## Ag$_{6}$GaAl$_{5}$ (space group No. 12)
DFT (r2SCAN) results
ΔE$_{hull}$: 41 meV per atom
cohesive energy E$_{c}$: 3.17 eV per atom
electronic DOS g(E$_{F}$): 0.29 per eV per atom
γ$_{bare}$: 8.2 mJ/(mol K²)
theoretical density: 7.14 g/cm3

## MnFe$_{6}$Co (space group No. 166)
DFT (r2SCAN) results
ΔE$_{hull}$: 68 meV per atom
cohesive energy E$_{c}$: 4.50 eV per atom
electronic DOS g(E$_{F}$): 0.44 per eV per atom
γ$_{bare}$: 8.24 mJ/(mol K²)
theoretical density: 7.78 g/cm3

## SrPdZnGe2 (space group I-4m2)
DFT (r2SCAN) results
ΔE$_{hull}$: 0.0 meV per atom
cohesive energy E$_{c}$: 3.62 eV per atom
electronic DOS g(E$_{F}$): 0.31 per eV per atom
γ$_{bare}$: 3.65 mJ/(mol K²)
theoretical density: 6.80 g/cm3

## Sc$_{6}$MgHf (space group No. 123)
DFT (r2SCAN) results
ΔE$_{hull}$: 75 meV per atom
cohesive energy E$_{c}$: 3.97 eV per atom
electronic DOS g(E$_{F}$): 1.01 per eV per atom
γ$_{bare}$: 19.12 mJ/(mol K²)
theoretical density: 4.05 g/cm3
formation energy with SOC: 0.062 eV per atom

## Ba$_{3}$Si$_{2}$N$_{2}$ (space group No. 11)
r2SCAN+rVV10 results
ΔE$_{hull}$: 150 meV per atom
cohesive energy E$_{c}$: 4.58 eV per atom
electronic DOS g(E$_{F}$): 0.21 per eV per atom
γ$_{bare}$: 3.43 mJ/(mol K²)
theoretical density: 4.69 g/cm3

## Ba$_{2}$BiMnO$_{6}$ (space group No. 225)
r2SCAN+U results
ΔE$_{hull}$: 52 meV per atom
electronic DOS g(E$_{F}$): 0.09 per eV per atom
γ$_{bare}$: 2.0 mJ/(mol K²)
theoretical density: 7.51 g/cm3
formation energy with SOC: -2.211 eV per atom

## MnFeRh14 (space group P4/mmm)
DFT (r2SCAN) results
ΔE$_{hull}$: 23 meV per atom
cohesive energy E$_{c}$: 5.33 eV per atom
electronic DOS g(E$_{F}$): 1.13 per eV per atom
γ$_{bare}$: 42.7 mJ/(mol K²)
theoretical density: 11.78 g/cm3

## La8Sb5Se (space group I-4)
r2SCAN+rVV10 results
ΔE$_{hull}$: 41 meV per atom
cohesive energy E$_{c}$: 5.02 eV per atom
electronic DOS g(E$_{F}$): 1.10 per eV per atom
γ$_{bare}$: 36.3 mJ/(mol K²)
theoretical density: 6.79 g/cm3
formation energy with SOC: -1.412 eV per atom

## HfNb2Cr8Al (space group R3m)
DFT (r2SCAN) results
ΔE$_{hull}$: 212 meV per atom
cohesive energy E$_{c}$: 4.10 eV per atom
electronic DOS g(E$_{F}$): 0.60 per eV per atom
γ$_{bare}$: 16.9 mJ/(mol K²)
theoretical density: 8.17 g/cm3
formation energy with SOC: 0.119 eV per atom

## Ca7Tl2PbN2 (space group Cmmm, orthorhombic)
DFT (r2SCAN) results
ΔE$_{hull}$: 0.0 meV per atom
cohesive energy E$_{c}$: 3.44 eV per atom
electronic DOS g(E$_{F}$): 0.39 per eV per atom
γ$_{bare}$: 11.2 mJ/(mol K²)
theoretical density: 5.23 g/cm3
formation energy with SOC: -0.868 eV per atom

## Mg$_{7}$In (space group No. 187)
DFT (r2SCAN) results
ΔE$_{hull}$: 7 meV per atom
cohesive energy E$_{c}$: 1.85 eV per atom
electronic DOS g(E$_{F}$): 0.36 per eV per atom
γ$_{bare}$: 6.88 mJ/(mol K²)
theoretical density: 2.64 g/cm3

## Rb$_{2}$Np$_{3}$IrO$_{12}$ (space group No. 166)
DFT (r2SCAN) results
ΔE$_{hull}$: 63 meV per atom
cohesive energy E$_{c}$: 5.61 eV per atom
electronic DOS g(E$_{F}$): 0.17 per eV per atom
γ$_{bare}$: 7.0 mJ/(mol K²)
theoretical density: 6.72 g/cm3
formation energy with SOC: -2.576 eV per atom

## NbFeNiRh (space group No. 47)
DFT (r2SCAN) results
ΔE$_{hull}$: 42 meV per atom
cohesive energy E$_{c}$: 5.56 eV per atom
electronic DOS g(E$_{F}$): 0.36 per eV per atom
γ$_{bare}$: 3.40 mJ/(mol K²)
theoretical density: 9.71 g/cm3

## Ca$_{3}$Ga$_{2}$Si$_{2}$ (space group No. 12)
DFT (r2SCAN) results
ΔE$_{hull}$: 60 meV per atom
cohesive energy E$_{c}$: 3.59 eV per atom
electronic DOS g(E$_{F}$): 0.34 per eV per atom
γ$_{bare}$: 5.67 mJ/(mol K²)
theoretical density: 3.17 g/cm3

## BaCuCrSe$_{3}$ (space group No. 63)
DFT (r2SCAN) results
ΔE$_{hull}$: 37 meV per atom
cohesive energy E$_{c}$: 4.01 eV per atom
electronic DOS g(E$_{F}$): 0.07 per eV per atom
γ$_{bare}$: 1.08 mJ/(mol K²)
theoretical density: 5.95 g/cm3

## V$_{6}$O$_{13}$ (space group No. 12)
r2SCAN+U results
ΔE$_{hull}$: 0.0 meV per atom
electronic DOS g(E$_{F}$): 0.10 per eV per atom
γ$_{bare}$: 4.6 mJ/(mol K²)
theoretical density: 3.92 g/cm3
measured: density 3.92 g/cm³

## Ti$_{3}$Fe$_{5}$As$_{4}$ (space group No. 6)
DFT (r2SCAN) results
ΔE$_{hull}$: 58 meV per atom
cohesive energy E$_{c}$: 4.57 eV per atom
electronic DOS g(E$_{F}$): 0.43 per eV per atom
γ$_{bare}$: 12.0 mJ/(mol K²)
theoretical density: 7.12 g/cm3

## BaAu$_{3}$In$_{3}$ (space group No. 59)
DFT (r2SCAN) results
ΔE$_{hull}$: 0.0 meV per atom
cohesive energy E$_{c}$: 3.37 eV per atom
electronic DOS g(E$_{F}$): 0.38 per eV per atom
γ$_{bare}$: 6.30 mJ/(mol K²)
theoretical density: 10.49 g/cm3
formation energy with SOC: -0.590 eV per atom

## BaRhB (space group P4/nmm)
r2SCAN+rVV10 results
ΔE$_{hull}$: 7 meV per atom
cohesive energy E$_{c}$: 5.25 eV per atom
electronic DOS g(E$_{F}$): 0.25 per eV per atom
γ$_{bare}$: 1.80 mJ/(mol K²)
theoretical density: 5.67 g/cm3

## Y$_{5}$GeS$_{5}$ (space group No. 12)
DFT (r2SCAN) results
ΔE$_{hull}$: 0.0 meV per atom
cohesive energy E$_{c}$: 5.73 eV per atom
electronic DOS g(E$_{F}$): 0.19 per eV per atom
γ$_{bare}$: 4.8 mJ/(mol K²)
theoretical density: 4.26 g/cm3

## YCrB$_{4}$ (space group No. 55)
DFT (r2SCAN) results
ΔE$_{hull}$: 0.0 meV per atom
cohesive energy E$_{c}$: 6.10 eV per atom
electronic DOS g(E$_{F}$): 0.04 per eV per atom
γ$_{bare}$: 0.54 mJ/(mol K²)
theoretical density: 5.18 g/cm3
measured: density 5.14 g/cm³ (YCrB4 type)

## Fe$_{3}$Ni$_{5}$ (space group No. 65)
DFT (r2SCAN) results
ΔE$_{hull}$: 13 meV per atom
cohesive energy E$_{c}$: 4.76 eV per atom
electronic DOS g(E$_{F}$): 0.51 per eV per atom
γ$_{bare}$: 9.68 mJ/(mol K²)
theoretical density: 8.68 g/cm3

## BaPd$_{2}$Sb$_{2}$ (space group No. 11)
r2SCAN+rVV10 results
ΔE$_{hull}$: 0.0 meV per atom
cohesive energy E$_{c}$: 4.22 eV per atom
electronic DOS g(E$_{F}$): 0.47 per eV per atom
γ$_{bare}$: 5.55 mJ/(mol K²)
theoretical density: 8.16 g/cm3
formation energy with SOC: -0.869 eV per atom

## MnAg4Au5 (space group P4/mmm)
DFT (r2SCAN) results
ΔE$_{hull}$: 37 meV per atom
cohesive energy E$_{c}$: 3.29 eV per atom
electronic DOS g(E$_{F}$): 0.28 per eV per atom
γ$_{bare}$: 6.6 mJ/(mol K²)
theoretical density: 14.07 g/cm3
formation energy with SOC: -0.103 eV per atom

## Mn$_{4}$NiPd$_{5}$ (space group No. 12)
DFT (r2SCAN) results
ΔE$_{hull}$: 51 meV per atom
cohesive energy E$_{c}$: 4.23 eV per atom
electronic DOS g(E$_{F}$): 0.37 per eV per atom
γ$_{bare}$: 8.8 mJ/(mol K²)
theoretical density: 9.41 g/cm3

## CoMnPtO$_{6}$ (space group No. 163)
r2SCAN+U results
ΔE$_{hull}$: 134 meV per atom
electronic DOS g(E$_{F}$): 0.36 per eV per atom
γ$_{bare}$: 7.74 mJ/(mol K²)
theoretical density: 7.92 g/cm3
formation energy with SOC: -1.072 eV per atom

## ScMoMn (space group No. 74)
DFT (r2SCAN) results
ΔE$_{hull}$: 51 meV per atom
cohesive energy E$_{c}$: 4.31 eV per atom
electronic DOS g(E$_{F}$): 0.71 per eV per atom
γ$_{bare}$: 5.04 mJ/(mol K²)
theoretical density: 6.40 g/cm3

## Er2Mn12P7 (space group P-6)
DFT (r2SCAN) results
ΔE$_{hull}$: 0.0 meV per atom
electronic DOS g(E$_{F}$): 0.54 per eV per atom
γ$_{bare}$: 26.9 mJ/(mol K²)
theoretical density: 6.88 g/cm3
total magnetic moment without the 4f contribution: 0.00 μB per formula unit

## Tl$_{4}$TeSe$_{4}$ (space group No. 12)
r2SCAN+rVV10 results
ΔE$_{hull}$: 0.0 meV per atom
cohesive energy E$_{c}$: 2.86 eV per atom
electronic DOS g(E$_{F}$): 0.007 per eV per atom
γ$_{bare}$: 0.144 mJ/(mol K²)
theoretical density: 8.01 g/cm3
formation energy with SOC: -0.281 eV per atom

## Y6MgZn2 (space group Immm)
DFT (r2SCAN) results
ΔE$_{hull}$: 39 meV per atom
cohesive energy E$_{c}$: 3.43 eV per atom
electronic DOS g(E$_{F}$): 0.87 per eV per atom
γ$_{bare}$: 18.45 mJ/(mol K²)
theoretical density: 4.55 g/cm3

## Sc$_{8}$FeBi$_{2}$ (space group No. 71)
DFT (r2SCAN) results
ΔE$_{hull}$: 144 meV per atom
cohesive energy E$_{c}$: 4.01 eV per atom
electronic DOS g(E$_{F}$): 0.74 per eV per atom
γ$_{bare}$: 19.4 mJ/(mol K²)
theoretical density: 5.61 g/cm3
formation energy with SOC: -0.215 eV per atom

## TiPSe (space group Immm)
DFT (r2SCAN) results
ΔE$_{hull}$: 41 meV per atom
cohesive energy E$_{c}$: 4.58 eV per atom
electronic DOS g(E$_{F}$): 0.14 per eV per atom
γ$_{bare}$: 0.99 mJ/(mol K²)
theoretical density: 5.25 g/cm3